First-principles data

N1 Pt2 Zr4 (Fd-3m) by r²SCAN => states at Fermi level with spin-orbit coupling 0.19 per eV per atom, cohesive energy with spin-orbit coupling 6.66 eV/atom
Mo4 Ta1 V3 (Pmmm) by r²SCAN => states at Fermi level with spin-orbit coupling 0.64 per eV per atom
Sb1 Se2 Y3 (Immm) by r2SCAN+rVV10 => states at Fermi level with spin-orbit coupling 0.42 per eV per atom
Au5In2 (C2/m) by r²SCAN => states at Fermi level with spin-orbit coupling 0.28 per eV per atom
Ni2 Np1 (Fd-3m) by r²SCAN => states at Fermi level with spin-orbit coupling 0.50 per eV per atom
Hf1 Pd9 Zr2 (P4/mmm) by r²SCAN => states at Fermi level with spin-orbit coupling 0.25 per eV per atom
Co1 Ir1 La8 Rh2 (P2/m) by r²SCAN => states at Fermi level with spin-orbit coupling 0.81 per eV per atom, cohesive energy with spin-orbit coupling 4.81 eV/atom
Ca3 Ir1 N3 (Cmcm) by r²SCAN => states at Fermi level with spin-orbit coupling 0.37 per eV per atom, cohesive energy with spin-orbit coupling 4.69 eV/atom